First-principles data

At the PBEsol level, cubic ordered AlAs₀.₂₅P₀.₇₅ in P4̄3m, No. 215 shows a unit cell volume (8 atoms) of 168.8 Å³.
According to PET-OMat-S (machine-learned potential), Sn2PbSiGe4 in Pm has a unit cell volume of 230.0 Å³, a number of atoms in the cell of 8 and a volume per atom of 28.74 Å³.
At the LDA level, L12 Ni3Ge in Pm-3m shows a unit cell volume (Z = 1) of 42.37 Å³.
At the rigid-ion Morse (force field) level, Ba2TiSnO6 in P4mm (remark: doubtful) shows a volume of the unit cell of 134.2 Å³ and a number of formula units Z of 1.
At the r2SCAN+U level, LiCu(SO4)F in C2/c shows a unit cell volume (64 atoms) of 697.6 Å³.
At the MACE-MPA-0 (machine-learned potential) level, monoclinic C₂Ge₅Si₅ in Pm, No. 6 shows a unit cell volume of 215.3 Å³, a number of formula units Z of 1 and a volume per atom of 17.94 Å³.
According to r2SCAN+SOC, HfZr3Zn2 in P4mm has a volume of the conventional unit cell of 121.0 Å³ and a number of atoms in the cell of 6.
At the LDA level, D022 TaNi₃ shows a unit cell volume (Z = 2) of 92.52 Å³.